hexagonal HfTiOS (P63mc) by HSE06 => unit cell volume (Z = 2) 103.9 Å³
SrZnAl2S5 (Pna21) by r²SCAN => unit cell volume 826.9 Å³, number of atoms in the cell 36
monoclinic Al2ZrS5 (C2/m) by r2SCAN+rVV10 => unit cell volume (Z = 8) 1221 Å³
Nb4W2Mo3 (P-3m1) by PBEsol => unit cell volume 146.5 Å³, number of atoms in the cell 9
SiTeSe (P21/c) by r2SCAN+D4 => unit cell volume (12 atoms) 374.3 Å³
CaCO3·6H2O (C2/c) by r2SCAN+rVV10 => unit cell volume (92 atoms) 716.7 Å³
NaGaAs (C2/m) by BLYP+D3(BJ) => unit cell volume (12 atoms) 268.1 Å³, volume per atom 22.34 Å³
tetragonal TiCoAl5 (P4/mmm) by MACE-MPA-0 (machine-learned potential) => unit cell volume (7 atoms) 106.3 Å³
monoclinic Rb2TlYF6 (P21/c) by r²SCAN => unit cell volume 414.2 Å³, number of atoms in the cell 20
tetragonal Ti4O3N2 (P4/mmm) by r²SCAN => unit cell volume (9 atoms) 97.02 Å³
triclinic K3ZnF6 (P-1) by PET-MAD-S 1.6 (machine-learned potential) => unit cell volume 161.6 Å³, number of formula units Z 1
hexagonal Ge (P63/mmc) by PET-OMAD-S (machine-learned potential) => unit cell volume (4 atoms) 73.52 Å³, volume per atom 18.38 Å³
HfBr2Cl (Amm2) by HSEsol => unit cell volume 511.4 Å³, number of formula units Z 4, volume per atom 31.96 Å³
Zn3AlO4 (I-42m) by r²SCAN => unit cell volume 188.3 Å³, number of formula units Z 2, volume per atom 11.77 Å³
rhombohedral Rb3AlGa2Bi3H3 (R3) by HSE06 => unit cell volume (hexagonal axes, Z = 3) 1016 Å³
hexagonal Zr3Nb2Si3 (P63/mcm) by r²SCAN => unit cell volume 287.0 Å³, number of formula units Z 2, volume per atom 17.94 Å³
monoclinic CuCdAlTe3 (Cc) by r²SCAN => unit cell volume (24 atoms) 715.0 Å³, volume per atom 29.79 Å³
monoclinic MnCoB2 (P21/m) by PBEsol => unit cell volume (8 atoms) 62.44 Å³
BaNbO3 (Cmcm) by r2SCAN+rVV10 => unit cell volume (20 atoms) 289.6 Å³
trigonal B2NP (P3m1) by PBEsol => unit cell volume 34.75 Å³, number of formula units Z 1
monoclinic Pb2SnZnS4 (Pm) by optB88-vdW => unit cell volume 222.4 Å³, number of formula units Z 1
Ca2Zn2SnN4 (R-3m) by r²SCAN => unit cell volume (hexagonal axes) 340.5 Å³, number of atoms in the cell 27
tetragonal LaYB8 (P42/mnm) by r²SCAN => unit cell volume 428.0 Å³, number of atoms in the cell 40
monoclinic MgHg3Se4 (C2/m) by PBEsol => unit cell volume 372.9 Å³, number of formula units Z 2, volume per atom 23.31 Å³
Fe2Co3RuSi2 (P-4m2) by r2SCAN+rVV10 => unit cell volume (Z = 1) 91.12 Å³
LaCu4Si2 (Cmmm) by r²SCAN => unit cell volume (Z = 2) 217.0 Å³
In2PAs (P3m1) by GFN1-xTB (tight binding) => unit cell volume 327.3 Å³, number of formula units Z 3, volume per atom 27.28 Å³
hexagonal CaCu2Ga3 (P6/mmm) by r2SCAN+SOC => unit cell volume 99.21 Å³, number of formula units Z 1
Y5Ni2Sb (I4/mcm) by r²SCAN => unit cell volume (32 atoms) 782.1 Å³
monoclinic Rb2Li2CeTe4 (C2/m) by r2SCAN+rVV10 => unit cell volume (Z = 2) 603.5 Å³
rhombohedral Ca2CrSbO6 (R3) by r2SCAN+U => unit cell volume (hexagonal axes, 30 atoms) 377.1 Å³, volume per atom 12.57 Å³
orthorhombic TiRuGe (Pnma) by r²SCAN => unit cell volume (Z = 4) 181.8 Å³, volume per atom 15.15 Å³